Computed values

Al3Hf4C6 (P63/mmc)
functional: DFT-r2SCAN
unit cell volume: 310.1 Å³
number of atoms in the cell: 26

ZnWO4 (Pnc2)
functional: DFT-HSE06
unit cell volume (12 atoms): 134.0 Å³
volume per atom: 11.17 Å³

Co5Sm9Si8 (Immm)
functional: DFT-PBE
unit cell volume (44 atoms): 871.6 Å³
volume per atom: 19.81 Å³

CrCs2F6 (Fm-3m)
functional: DFT-r2SCAN
unit cell volume (36 atoms): 715.3 Å³
volume per atom: 19.87 Å³

V4Mn5Ga (P4/mmm)
functional: DFT-r2SCAN
unit cell volume: 137.0 Å³
number of formula units Z: 1

AcNaCl4 (I41/a)
functional: DFT-PBE
unit cell volume (24 atoms): 707.8 Å³

langasite-type Zn3Ba3P2TeO14
functional: MACE-MPA-0 (machine-learned potential)
unit cell volume (23 atoms): 345.5 Å³

SnGeSe2 (Pmc21)
functional: r²SCAN+rVV10
unit cell volume: 203.3 Å³
number of formula units Z: 2

Na7Co2O6 (C2/c)
functional: PBE+U
unit cell volume (Z = 4): 883.2 Å³

MoTa4 (R-3m)
functional: r²SCAN+rVV10
unit cell volume (hexagonal axes): 261.6 Å³
number of formula units Z: 3

BiIn2LaTe2S2 (P2/m)
functional: r²SCAN+SOC
unit cell volume (8 atoms): 256.1 Å³

C6H14N8O10S (C2/c)
functional: r²SCAN+rVV10
unit cell volume (Z = 4): 1354 Å³